DFT results

HSE06 predicts that CoGe2 (Pnnm) has a frequency of the lowest Γ-point optical mode (negative values denote imaginary frequencies) of 77.75 cm-1.
PET-OMat-S (machine-learned potential) gives trigonal Ta3Co4Ag (P3m1, No. 156) a frequency of the lowest Γ-point optical mode (negative values denote imaginary frequencies) of -31.64 cm-1.
PET-OMAD-S (machine-learned potential) predicts that cubic TiIrP (F-43m, No. 216) has a frequency of the lowest Γ-point optical mode (negative values denote imaginary frequencies) of 237.9 cm-1, an average κL at 300 K of 20.02 W/(m K) and an isotopically pure lattice thermal conductivity κ_pure at 300 K, averaged over x, y and z of 20.53 W/(m K).
PBEsol predicts that cubic YGaF6 (Fm-3m, No. 225) ((001)-plane biaxial strain: +1%) has a frequency of the lowest Γ-point optical mode (negative values denote imaginary frequencies) of 37.14 cm-1, a ⟨ε∞⟩ of 2.069, a directionally averaged long-wavelength refractive index of 1.438 and a linear birefringence (e-ray index minus o-ray index) of -0.002.
r2SCAN predicts that frankdicksonite (barium difluoride) ((110)-plane biaxial strain: +1.6%, cell clamped out of plane) has a frequency of the lowest Γ-point optical mode (negative values denote imaginary frequencies) of 167.6 cm-1.
PBEsol predicts that tetragonal Ba2MgAu (P4/mmm, No. 123) has a frequency of the lowest Γ-point optical mode (negative values denote imaginary frequencies) of 52.41 cm-1.
rVV10 gives monoclinic ScSb2Se2S2Br (C2/m, No. 12) a frequency of the lowest Γ-point optical mode (negative values denote imaginary frequencies) of 46.75 cm-1.
HSE03 predicts that Y2TaNbSn2 (P-4m2) has a frequency of the lowest Γ-point optical mode (negative values denote imaginary frequencies) of 81.70 cm-1.
r2SCAN predicts that Ca2ZnO2Br2 (C2/m) has a frequency of the lowest Γ-point optical mode (negative values denote imaginary frequencies) of 61.98 cm-1, a ⟨ε∞⟩ of 3.682 and a directionally averaged long-wavelength refractive index of 1.919.
PET-MAD-S 1.6 (machine-learned potential) gives tetragonal Au2Ag2Al (I4/mmm, No. 139) a frequency of the lowest Γ-point optical mode (negative values denote imaginary frequencies) of 54.20 cm-1.
PBEsol predicts that hexagonal Mg3BN3 (magnesium boronitride) (P63/mmc, No. 194) has a frequency of the lowest Γ-point optical mode (negative values denote imaginary frequencies) of 49.23 cm-1.
WC predicts that tetragonal Zn2LaSi2 (P4/mmm, No. 123) has a frequency of the lowest Γ-point optical mode (negative values denote imaginary frequencies) of 74.52 cm-1.
PBEsol predicts that rhombohedral Sr2RuGa (R3m, No. 160) ((0001)-plane biaxial strain: -1.5%) has a frequency of the lowest Γ-point optical mode (negative values denote imaginary frequencies) of 73.21 cm-1.
PET-OMAD-S (machine-learned potential) predicts that orthorhombic SrLaAgSTe2 (Cmcm, No. 63) has a frequency of the lowest Γ-point optical mode (negative values denote imaginary frequencies) of 45.90 cm-1.
PET-OMat-S (machine-learned potential) gives WRu2Zn (Fm-3m) a frequency of the lowest Γ-point optical mode (negative values denote imaginary frequencies) of 127.2 cm-1.
HISS gives tetragonal TiRh2Al3 (P4/mmm, No. 123) ((001)-plane biaxial strain: +0.75%) a frequency of the lowest Γ-point optical mode (negative values denote imaginary frequencies) of 119.2 cm-1.